Formula, Symmetry, Theory, Result
BaNi2Zn, R-3m, r2SCAN meta-GGA, Ni quadrupolar coupling constant C_Q (absolute value) 16.5 MHz; highest NQR transition frequency for Ni 8.23 MHz; electric field gradient V_zz at Zn 9.75 ×10²¹ V/m²; quadrupole asymmetry parameter for zinc 0.00; Zn quadrupolar coupling constant C_Q (absolute value) 28.8 MHz; highest NQR transition frequency for Zn 8.63 MHz
BaAuInGe2, I4mm, r2SCAN meta-GGA, In quadrupolar coupling constant C_Q (absolute value) 112 MHz; highest NQR transition frequency for In 18.7 MHz; electric field gradient V_zz at Ge -8.20 ×10²¹ V/m²; Ge quadrupolar coupling constant C_Q (absolute value) 38.9 MHz; highest NQR transition frequency for Ge 6.47 MHz
scheelite lutetium orthovanadate, -, r2SCAN meta-GGA, V quadrupolar coupling constant C_Q (absolute value) 7.00 MHz; highest NQR transition frequency for V 1.50 MHz; electric field gradient V_zz at O 3.19 ×10²¹ V/m²; quadrupole asymmetry parameter for oxygen 0.65; O quadrupolar coupling constant C_Q (absolute value) 1.97 MHz; highest NQR transition frequency for O 0.554 MHz
Cu2ZnSiTe2Se2, C2, r2SCAN meta-GGA, Zn quadrupolar coupling constant C_Q (absolute value) 5.52 MHz; highest NQR transition frequency for Zn 1.66 MHz; electric field gradient V_zz at Si 0.37 ×10²¹ V/m²; quadrupole asymmetry parameter for silicon 0.89; electric field gradient V_zz at Te 41.2 ×10²¹ V/m²; quadrupole asymmetry parameter for tellurium 0.42
LaRuGa, C2/m, r2SCAN meta-GGA, Ru quadrupolar coupling constant C_Q (absolute value) 197 MHz; highest NQR transition frequency for Ru 56.0 MHz; electric field gradient V_zz at Ga 10.8 ×10²¹ V/m²; quadrupole asymmetry parameter for gallium 0.76; Ga quadrupolar coupling constant C_Q (absolute value) 44.7 MHz; highest NQR transition frequency for Ga 24.4 MHz
HfAuZn, P-62m, r2SCAN meta-GGA, Zn quadrupolar coupling constant C_Q (absolute value) 6.56 MHz; highest NQR transition frequency for Zn 1.75 MHz
C18H16FNO, P21, r2SCAN+rVV10, N quadrupolar coupling constant C_Q (absolute value) 6.65 MHz; highest NQR transition frequency for N 6.15 MHz; electric field gradient V_zz at F 27.4 ×10²¹ V/m²; quadrupole asymmetry parameter for fluorine 0.17
SrMgCu, C2/m, r2SCAN meta-GGA, Mg quadrupolar coupling constant C_Q (absolute value) 5.80 MHz; highest NQR transition frequency for Mg 1.59 MHz; electric field gradient V_zz at Cu 3.94 ×10²¹ V/m²; quadrupole asymmetry parameter for copper 0.48; Cu quadrupolar coupling constant C_Q (absolute value) 21.0 MHz; highest NQR transition frequency for Cu 10.9 MHz
RbPmMgBr6, P-31c, r2SCAN+rVV10, Mg quadrupolar coupling constant C_Q (absolute value) 0.834 MHz; highest NQR transition frequency for Mg 0.250 MHz; electric field gradient V_zz at Br -8.93 ×10²¹ V/m²; quadrupole asymmetry parameter for bromine 0.48; Br quadrupolar coupling constant C_Q (absolute value) 66.6 MHz; highest NQR transition frequency for Br 34.6 MHz
Hf2CrIn, P4/mmm, r2SCAN meta-GGA, Cr quadrupolar coupling constant C_Q (absolute value) 19.6 MHz; highest NQR transition frequency for Cr 9.81 MHz; electric field gradient V_zz at In -2.13 ×10²¹ V/m²; quadrupole asymmetry parameter for indium 0.00; In quadrupolar coupling constant C_Q (absolute value) 39.7 MHz; highest NQR transition frequency for In 6.61 MHz
Hf3Zr3AlSb2, P-62m, r2SCAN meta-GGA, Zr quadrupolar coupling constant C_Q (absolute value) 34.7 MHz; highest NQR transition frequency for Zr 10.1 MHz; electric field gradient V_zz at Al -2.14 ×10²¹ V/m²; quadrupole asymmetry parameter for aluminum 0.00; Al quadrupolar coupling constant C_Q (absolute value) 7.58 MHz; highest NQR transition frequency for Al 2.27 MHz
Ni3VSeS3, R3m, r2SCAN meta-GGA, S quadrupolar coupling constant C_Q (absolute value) 9.04 MHz; highest NQR transition frequency for S 4.52 MHz